* Na$_{3}$Pa$_{2}$PuTe$_{6}$ (C2/m): r2SCAN+rVV10 total magnetization per formula unit 0.00 μB
* Mn3Ir (Pm-3m): GGA-PBEsol (remark: doubtful) total spin moment 1.21 μB per formula unit
* Ba$_{3}$Sc$_{2}$O$_{5}$Se (P4/mmm): r²SCAN magnetic moment per formula unit 0.00 μB
* Rb$_{2}$Sr$_{2}$IrO$_{6}$ (C2/m): r²SCAN magnetic moment 0.00 μB/formula unit